Computed values

We ran DFT-r2SCAN on Li2YSn (space group Fm-3m) and found that its magnetic moment is 0.00 μB/atom.

When PbGeS3 (space group Pnma) is calculated with DFT-r2SCAN, the magnetic moment is 0.00 μB/atom.

When CaBeCdP2 (space group P21/m) is calculated with DFT-PBE, the magnetic moment is 0.00 μB/atom.

When the thallium yttrium selenide TlYSe₂ (space group #164) is calculated with DFT-HSE06, the magnetic moment is 0.00 μB/atom.

We ran r²SCAN+rVV10 on the sodium tungsten oxide Na₂WO₄ (space group #15) and found that its magnetic moment is 0.00 μB/atom.

When the copper magnesium telluride Cu₂MgTe₂ (space group #164) is calculated with r²SCAN+rVV10, the magnetic moment is 0.00 μB/atom.

When the cesium cobalt iron oxide CsCoFeO₄ (space group #82) is calculated with r²SCAN+U, the magnetic moment is 0.00 μB/atom.

When thortveitite-type Mg₂P₂O₇ is calculated with DFT-PBE, the magnetic moment is 0.00 μB/atom.

We ran r²SCAN+rVV10 on Zr₂Te₄O₁₁Cl₂ (space group #2) and found that its magnetic moment is 0.00 μB/atom.

We ran DFT-r2SCAN on CeNiZn (space group P-62m) and found that its magnetic moment is 0.15 μB/atom.

We ran DFT-r2SCAN on the potassium sodium platinum hydride K₂Na₂PtH₆ (space group #166) and found that its magnetic moment is 0.00 μB/atom.

We ran DFT-r2SCAN on Li3H2 (space group P-3m1) and found that its magnetic moment is 0.00 μB/atom.

We ran DFT-PBE on monoclinic ReO₂ and found that its magnetic moment is 0.00 μB/atom.

We ran r²SCANh on Zr₂TlO₅F (space group #8) and found that its magnetic moment is 0.00 μB/atom.

When the bismuth oxide Bi₂O₃ (space group #12) is calculated with DFT-r2SCAN, the magnetic moment is 0.00 μB/atom.

We ran DFT-r2SCAN on Ca₃S₂O₁₁Te (space group #1) and found that its magnetic moment is 0.00 μB/atom.